DFT results

Formula, Symmetry, Functional, Result, experimental value
cubic Ir1 Rh1 Sn1 Zn1, F4̄3m, DFT-r2SCAN, energy above hull (E_hull) 46 meV per atom; cohesive energy per atom 4.67 eV per atom; DOS(EF) 0.52 per eV per atom; unenhanced Sommerfeld coefficient γ 4.88 mJ/(mol K²); density ρ 13.17 g/cc; ΔHf (incl. SOC) -0.334 eV per atom, -
orthorhombic Co1 Nb1 Zr1, Fmmm, DFT-r2SCAN, energy above hull (E_hull) 106 meV per atom; cohesive energy per atom 5.72 eV per atom; DOS(EF) 0.93 per eV per atom; unenhanced Sommerfeld coefficient γ 6.60 mJ/(mol K²); density ρ 8.10 g/cc, -
FeCoB2, P21/m, DFT-r2SCAN, energy above hull (E_hull) 39 meV per atom; DOS(EF) 0.46 per eV per atom; unenhanced Sommerfeld coefficient γ 4.28 mJ/(mol K²); density ρ 7.24 g/cc, -
monoclinic Mo4 V5 W2, C2/m, DFT-r2SCAN, energy above hull (E_hull) 27 meV per atom; cohesive energy per atom 5.71 eV per atom; DOS(EF) 0.70 per eV per atom; unenhanced Sommerfeld coefficient γ 18.3 mJ/(mol K²); density ρ 10.43 g/cc; ΔHf (incl. SOC) -0.089 eV per atom, -
orthorhombic Nb5 Ru6 Ta1, Immm, DFT-r2SCAN, energy above hull (E_hull) 0.0 meV per atom; cohesive energy per atom 6.83 eV per atom; DOS(EF) 0.62 per eV per atom; unenhanced Sommerfeld coefficient γ 17.6 mJ/(mol K²); density ρ 10.98 g/cc; ΔHf (incl. SOC) -0.337 eV per atom, -
tetragonal Mo4 Zr3, I4/mmm, DFT-r2SCAN, energy above hull (E_hull) 96 meV per atom; cohesive energy per atom 5.67 eV per atom; DOS(EF) 0.86 per eV per atom; unenhanced Sommerfeld coefficient γ 14.14 mJ/(mol K²); density ρ 8.47 g/cc, -
hexagonal In1 N1 Zr2, P6₃/mmc, DFT-r2SCAN, energy above hull (E_hull) 0.0 meV per atom; cohesive energy per atom 5.87 eV per atom; DOS(EF) 0.40 per eV per atom; unenhanced Sommerfeld coefficient γ 3.80 mJ/(mol K²); density ρ 7.40 g/cc, "density 7.53 g/cm³ (hexagonal, X-ray density)"
orthorhombic Ag3 La2 Mg5, Cmc2₁, DFT-r2SCAN, energy above hull (E_hull) 38 meV per atom; cohesive energy per atom 2.70 eV per atom; DOS(EF) 0.68 per eV per atom; unenhanced Sommerfeld coefficient γ 16.0 mJ/(mol K²); density ρ 4.99 g/cc, -